Simulation summary

At the r²SCAN level, tetragonal La2Pd4GeAs3 [P-4m2, tetragonal] shows a bulk modulus B0 of 117 GPa.

According to PET-OMAD-S (machine-learned potential), tetragonal Ca2SnPbAsP [P4mm, tetragonal] (1 + 1 superlattice) has a bulk modulus B0 of 42 GPa.